## monoclinic BaSr8In2 [No. 12]
r2SCAN meta-GGA results
unit cell volume (22 atoms): 1069 Å³
volume per atom: 48.59 Å³

## Ni4SiAs [Pmn21]
r2SCAN meta-GGA results
unit cell volume (12 atoms): 140.4 Å³
volume per atom: 11.70 Å³

## PbZnTe2 [R-3m]
DFT (PBE) results
cell volume (hexagonal axes): 351.7 Å³
number of formula units Z: 3

## monoclinic PaZrI4 [No. 8]
r2SCAN+rVV10 results
cell volume V: 410.2 Å³
number of formula units Z: 2
volume per atom: 34.18 Å³

## trigonal Ca2GdO3 [No. 164]
r2SCAN meta-GGA results
remark: not the ground state
cell volume: 83.90 Å³
number of formula units Z: 1
volume per atom: 13.98 Å³

## Li7Zn [Fm-3m]
MS2 results
volume of the unit cell (32 atoms): 563.8 Å³

## PdNb2Te5Se [Cm]
rVV10 results
unit cell volume: 495.4 Å³
number of atoms in the cell: 18

## Nb6Mo4CoRu [I4/mmm]
PET-OMat-S (machine-learned potential) results
unit cell volume: 395.5 Å³
number of atoms in the cell: 24
volume per atom: 16.48 Å³